First-principles data

Formula & Space group & Functional & Result \\
\hline
hexagonal Ga$_2$Ca & P6$_3$/mmc, no. 194 & r2SCAN & energy above the hull (EAH) 0.0 meV per atom; cohesive energy 3.19 eV/atom; electronic DOS g(E$_F$) 0.09 per eV per atom; band-structure Sommerfeld coefficient γ$_{band}$ 0.66 mJ/(mol K²); crystallographic density D$_x$ 4.74 g/cm3 \\
orthorhombic Al$_5$Cu$_2$Sr & Immm, no. 71 & r2SCAN & energy above the hull (EAH) 0.0 meV per atom; cohesive energy 3.77 eV/atom; electronic DOS g(E$_F$) 0.25 per eV per atom; band-structure Sommerfeld coefficient γ$_{band}$ 4.64 mJ/(mol K²); crystallographic density D$_x$ 4.07 g/cm3 \\
Yb2Pt(BO3)2 & P-1 & r2SCAN & energy above the hull (EAH) 279 meV per atom; cohesive energy 6.14 eV/atom; electronic DOS g(E$_F$) 0.66 per eV per atom; band-structure Sommerfeld coefficient γ$_{band}$ 16.9 mJ/(mol K²); crystallographic density D$_x$ 8.15 g/cm3; ΔE$_f$ with SOC -2.594 eV/atom \\
HfTiTa14 & Cmmm & r2SCAN & energy above the hull (EAH) 58 meV per atom; cohesive energy 7.60 eV/atom; electronic DOS g(E$_F$) 1.36 per eV per atom; band-structure Sommerfeld coefficient γ$_{band}$ 51.5 mJ/(mol K²); crystallographic density D$_x$ 15.74 g/cm3; ΔE$_f$ with SOC 0.046 eV/atom \\